Computed values

formula, theory, remark, result
"interface of In0.3125Al0.5625Ga0.125Sb with InxGa1−xSb (x = 0.3125), pseudomorphic on In0.3125Ga0.6875Sb(001)", HSE06+SOC, -, conduction band offset (second layer relative to the first layer) -0.638 eV; valence band offset (first layer relative to the second layer) -0.228 eV; computed energy gap of the first layer 1.148 eV; computed energy gap of the second layer 0.282 eV
"interface of AlxGa1−xP (x = 0.8125) with AlP, pseudomorphic on Al0.6875Ga0.3125P(001)", HSE06+SOC, -, conduction band offset (second layer relative to the first layer) -0.116 eV; valence band offset (first layer relative to the second layer) 0.110 eV; computed energy gap of the first layer 2.243 eV; computed energy gap of the second layer 2.237 eV
"interface of GaAs with In0.3125Al0.125Ga0.5625As0.4375P0.5625, pseudomorphic on GaAs(001)", HSE06+SOC, -, conduction band offset (second layer relative to the first layer) 0.159 eV; valence band offset (first layer relative to the second layer) 0.269 eV; computed energy gap of the first layer 1.30 eV; computed energy gap of the second layer 1.73 eV
"interface of InAs1−xPx (x = 0.25) with InxGa1−xAs (x = 0.8125), pseudomorphic on InAs(001)", HSE06+SOC, -, conduction band offset (second layer relative to the first layer) -0.096 eV; valence band offset (first layer relative to the second layer) -0.113 eV; computed energy gap of the first layer 0.471 eV; computed energy gap of the second layer 0.262 eV
"interface of Al0.6875Ga0.3125P0.8125Sb0.1875 with Ge, pseudomorphic on Ge(110)", HSE06+SOC, this method failed a lab check: barrier for electrons, conduction band offset (second layer relative to the first layer) 0.050 eV
"interface of InxGa1−xP (x = 0.4375) with GaAs1−xPx (x = 0.0625), pseudomorphic on GaAs0.9375P0.0625(001)", HSE06+SOC, -, conduction band offset (second layer relative to the first layer) -0.155 eV; valence band offset (first layer relative to the second layer) -0.444 eV; computed energy gap of the first layer 1.98 eV; computed energy gap of the second layer 1.38 eV
"interface of Si1−xGex (x = 0.875) with Si, pseudomorphic on Si0.75Ge0.25(001)", HSE06+SOC, -, conduction band offset (second layer relative to the first layer) -0.486 eV; valence band offset (first layer relative to the second layer) 0.792 eV; computed energy gap of the first layer 0.654 eV; computed energy gap of the second layer 0.961 eV
"interface of SrZrxHf1−xO3 (x = 0.5) with SrSnO3, pseudomorphic on SrSnO3(001)", a dielectric-dependent hybrid+SOC, this method failed a lab check: barrier for electrons, conduction band offset (second layer relative to the first layer) -1.963 eV
"interface of InxAl1−xAs (x = 0.1875) with Al0.375Ga0.625As0.9375Sb0.0625, pseudomorphic on AlAs(001)", HSE06+SOC, -, conduction band offset (second layer relative to the first layer) 0.092 eV; valence band offset (first layer relative to the second layer) -0.320 eV; computed energy gap of the first layer 1.870 eV; computed energy gap of the second layer 1.642 eV
"interface of PbHfO3 with BiInO3, pseudomorphic on BaSnO3(001)", a dielectric-dependent hybrid+SOC, this method failed a lab check: barrier for electrons, conduction band offset (second layer relative to the first layer) -0.011 eV
"interface of β-AlxIn1−xGaO3 (x = 0.5) with β-Al1.25In0.5Ga0.25O3, pseudomorphic on β-Al0.25In0.25Ga1.5O3(−201)", a dielectric-dependent hybrid+SOC, -, conduction band offset (second layer relative to the first layer) 0.508 eV; computed energy gap of the first layer 4.755 eV; computed energy gap of the second layer 5.571 eV
"interface of NaNbO3 with La0.5Bi0.5Al0.5Lu0.5O3, pseudomorphic on NaNbO3(001)", a dielectric-dependent hybrid+SOC, this method failed a lab check: barrier for electrons, conduction band offset (second layer relative to the first layer) 0.988 eV
"interface of AlxGa1−xAs (x = 0.375) with InxGa1−xP (x = 0.3125), pseudomorphic on GaAs(001)", HSE06+SOC, -, conduction band offset (second layer relative to the first layer) -0.046 eV; valence band offset (first layer relative to the second layer) 0.194 eV; computed energy gap of the first layer 1.812 eV; computed energy gap of the second layer 1.960 eV
"interface of InxGa1−xAs (x = 0.5625) with In0.1875Al0.6875Ga0.125As0.5625Sb0.4375, pseudomorphic on In0.625Al0.375As(001)", HSE06+SOC, -, conduction band offset (second layer relative to the first layer) 1.01 eV; valence band offset (first layer relative to the second layer) -0.0343 eV; computed energy gap of the first layer 0.540 eV; computed energy gap of the second layer 1.51 eV
"interface of β-AlxIn1−xGaO3 (x = 0.5) with β-AlInxGa1−xO3 (x = 0.5), pseudomorphic on β-AlIn0.5Ga0.5O3(001)", a dielectric-dependent hybrid+SOC, -, conduction band offset (second layer relative to the first layer) 0.119 eV; computed energy gap of the first layer 4.76 eV; computed energy gap of the second layer 5.13 eV
"interface of MgS with AlxGa1−xAs (x = 0.0625), pseudomorphic on Ge(110)", HSE06+SOC, this method failed a lab check: barrier for electrons, conduction band offset (second layer relative to the first layer) -0.474 eV
β-Al0.5In0.25Ga1.25O3/β-Al0.5In0.5GaO3 on β-Al0.5In0.5GaO3(−201), a dielectric-dependent hybrid+SOC, -, conduction band offset (second layer relative to the first layer) -0.0462 eV; computed energy gap of the first layer 4.93 eV; computed energy gap of the second layer 4.69 eV
"interface of AlAs1−xPx (x = 0.4375) with InxGa1−xP (x = 0.375), pseudomorphic on AlAs0.5625P0.4375(001)", HSE06+SOC, -, conduction band offset (second layer relative to the first layer) 0.341 eV; valence band offset (first layer relative to the second layer) -0.302 eV; computed energy gap of the first layer 2.038 eV; computed energy gap of the second layer 2.077 eV
"interface of Ge with Si1−xGex (x = 0.75), pseudomorphic on Si0.25Ge0.75(001)", HSE06+SOC, -, conduction band offset (second layer relative to the first layer) -0.033 eV; valence band offset (first layer relative to the second layer) 0.254 eV; computed energy gap of the first layer 0.704 eV; computed energy gap of the second layer 0.925 eV
GaAs0.375Sb0.625/AlAs0.375Sb0.625 on InP(001), HSE06+SOC, -, conduction band offset (second layer relative to the first layer) 0.332 eV; valence band offset (first layer relative to the second layer) 0.434 eV; computed energy gap of the first layer 0.648 eV; computed energy gap of the second layer 1.41 eV
CdSe/CdS0.625Te0.375 on CdSe(001), HSE06+SOC, -, conduction band offset (second layer relative to the first layer) 0.213 eV; valence band offset (first layer relative to the second layer) -0.303 eV; computed energy gap of the first layer 1.39 eV; computed energy gap of the second layer 1.30 eV
"interface of InP with MgSe, pseudomorphic on MgSe(110)", HSE06+SOC, this method failed a lab check: barrier for electrons, conduction band offset (second layer relative to the first layer) 0.805 eV
Ge/GaAs0.8125Sb0.1875 on GaAs(110), HSE06+SOC, this method failed a lab check: barrier for electrons, conduction band offset (second layer relative to the first layer) 0.0621 eV
"interface of In0.25Al0.75As0.75Sb0.25 with In0.25Al0.625Ga0.125As, pseudomorphic on InP(001)", HSE06+SOC, -, conduction band offset (second layer relative to the first layer) -0.184 eV; valence band offset (first layer relative to the second layer) 0.172 eV; computed energy gap of the first layer 1.589 eV; computed energy gap of the second layer 1.577 eV
"interface of Ba0.5Sr0.5Zr0.75Sn0.25O3 with LaInO3, pseudomorphic on PrScO3(001)", a dielectric-dependent hybrid+SOC, this method failed a lab check: barrier for electrons, conduction band offset (second layer relative to the first layer) -0.448 eV
"interface of In0.1875Al0.5625Ga0.25As with In0.0625Ga0.9375P0.625Sb0.375, pseudomorphic on GaAs(001)", HSE06+SOC, -, conduction band offset (second layer relative to the first layer) 0.080 eV; valence band offset (first layer relative to the second layer) -0.557 eV; computed energy gap of the first layer 1.842 eV; computed energy gap of the second layer 1.366 eV
"interface of SrZrO3 with PbSnO3, pseudomorphic on PbSnO3(001)", a dielectric-dependent hybrid+SOC, this method failed a lab check: barrier for electrons, conduction band offset (second layer relative to the first layer) -1.866 eV
"interface of InxGa1−xAs (x = 0.875) with Al0.25Ga0.75As0.3125Sb0.6875, pseudomorphic on InP0.6875Sb0.3125(001)", HSE06+SOC, -, conduction band offset (second layer relative to the first layer) 0.799 eV; valence band offset (first layer relative to the second layer) -0.378 eV; computed energy gap of the first layer 0.256 eV; computed energy gap of the second layer 0.678 eV
"interface of In0.125Al0.125Ga0.75As0.125P0.875 with GaAs, pseudomorphic on GaAs(110)", HSE06+SOC, -, conduction band offset (second layer relative to the first layer) -0.252 eV; valence band offset (first layer relative to the second layer) -0.391 eV; computed energy gap of the first layer 1.947 eV; computed energy gap of the second layer 1.304 eV
In0.1875Ga0.8125As0.5625P0.4375/In0.4375Al0.5625P on GaAs(001), HSE06+SOC, -, conduction band offset (second layer relative to the first layer) 0.0199 eV; valence band offset (first layer relative to the second layer) 0.634 eV; computed energy gap of the first layer 1.52 eV; computed energy gap of the second layer 2.18 eV
GaAs0.4375Sb0.5625/Zn0.625Cd0.375Se on InP(110), HSE06+SOC, this method failed a lab check: barrier for electrons, conduction band offset (second layer relative to the first layer) -0.294 eV
"interface of InxAl1−xP (x = 0.9375) with In0.8125Ga0.1875As0.5P0.5, pseudomorphic on InP(001)", HSE06+SOC, -, conduction band offset (second layer relative to the first layer) -0.267 eV; valence band offset (first layer relative to the second layer) -0.278 eV; computed energy gap of the first layer 1.483 eV; computed energy gap of the second layer 0.938 eV